Calculated properties

HfMoNb in P3m1 by sX-LDA (remark: doubtful: it includes the strain energy of another functional's geometry) -> energy relative to the P4/nmm phase 28.83 meV/atom